Calculated properties

r2SCAN+U run on KV(HPO3)2 (Cmc21) finished: effective density of valence states at 300 K = 1.5e+20 per cm³, distance to the next valence band of its spin = 0.00 eV, distance to the valence top of the other spin = 1.64 eV
r2SCAN+U run on K2NaMoF6 (Fm-3m) finished: effective density of valence states at 300 K = 2e+21 per cm³, distance to the next valence band of its spin = 0.00 eV
r2SCAN run on Tl3PuF7 (Cm) finished: effective density of valence states at 300 K = 8e+20 per cm³, distance to the next valence band of its spin = 0.01 eV, distance to the valence top of the other spin = 0.65 eV
r2SCAN run on Eu2BN2Br (R-3m, no. 166) finished: effective density of valence states at 300 K = 2.5e+21 per cm³, distance to the next valence band of its spin = 0.00 eV, distance to the valence top of the other spin = 2.93 eV
r2SCAN run on KGdB4H16 (P2_1/c, no. 14) finished: effective density of valence states at 300 K = 3.4e+19 per cm³, distance to the next valence band of its spin = 0.06 eV, distance to the valence top of the other spin = 0.21 eV
r2SCAN+U run on Cu2CoFe3P6O24 (R3, no. 146) finished: effective density of valence states at 300 K = 2.2e+20 per cm³, distance to the next valence band of its spin = 0.01 eV, distance to the valence top of the other spin = 0.02 eV
r2SCAN+U run on Cr2MnF8 (I-42m, no. 121) finished: effective density of valence states at 300 K = 7.3e+20 per cm³, distance to the next valence band of its spin = 0.01 eV, distance to the valence top of the other spin = 1.98 eV
r2SCAN+U run on Mn3Co3Cu2O16 (Cm, no. 8) finished: effective density of valence states at 300 K = 4.1e+20 per cm³, distance to the next valence band of its spin = 0.02 eV, distance to the valence top of the other spin = 0.10 eV
r2SCAN+rVV10 run on UIn2Br4F2 (C2/m, no. 12) finished: effective density of valence states at 300 K = 5.8e+20 per cm³, distance to the next valence band of its spin = 0.12 eV, distance to the valence top of the other spin = 0.77 eV
r2SCAN run on TaPuCe2N6 (P2_1/c, no. 14) finished: effective density of valence states at 300 K = 3.2e+20 per cm³, distance to the next valence band of its spin = 0.00 eV, distance to the valence top of the other spin = 0.47 eV
r2SCAN+rVV10 run on PuMnRbS3 (Cmcm, no. 63) finished: effective density of valence states at 300 K = 4.8e+19 per cm³, distance to the next valence band of its spin = 0.00 eV, distance to the valence top of the other spin = 0.75 eV
r2SCAN run on EuPb4Sb3O13 (Cm, no. 8) finished: effective density of valence states at 300 K = 2.1e+20 per cm³, distance to the next valence band of its spin = 0.03 eV, distance to the valence top of the other spin = 0.43 eV
r2SCAN+U run on VY2CaO6 (P1, no. 1) finished: effective density of valence states at 300 K = 7.8e+20 per cm³, distance to the next valence band of its spin = 1.43 eV, distance to the valence top of the other spin = 1.48 eV
r2SCAN+rVV10 run on AmFrCl3 (I4/mcm, no. 140) finished: effective density of valence states at 300 K = 1.9e+20 per cm³, distance to the next valence band of its spin = 0.00 eV